DFT results

LiSTl [P4/nmm, No. 129], V_{Li}, in the growth that favours it most by r2SCAN+rVV10 with HSE06 band edges -> E_form (E_F at midgap) 0.27 eV
Sr3Mg2Cu2As4 [P-3m1], interstitial H, in the growth that favours it most by r2SCAN with HSE06 band edges -> E_form (E_F at midgap) 0.72 eV